Simulation summary

We ran r2SCAN+rVV10 with HSE06 band edges on GaN(100) (F-43m)/HgCdTe2(001) (P-4m2) [zincblende (100)] and found that its VBO (film − the substrate) is -1.60 eV and its CBO (film − the substrate) is 0.967 eV. When CrSnO2 (P63/mmc) (biaxially strained by +1.5% in the (11-20) plane) is calculated with r2SCAN, the softest optical mode frequency at q = 0 (negative if unstable) is 43.22 cm-1. When BaCu2BSe4 (I-42m) is calculated with r2SCAN, the formation energy is -0.71 eV per atom. When Sr2Cu3Ga5 (P-4m2) is calculated with r2SCAN, the Vzz(Sr) is -1.78 ×10²¹ V/m², the asymmetry parameter of the electric field gradient at Sr is 0.20, the abs(CQ) for Sr is 13.1 MHz and the position of the highest-frequency peak in the strontium NQR spectrum is 2.18 MHz.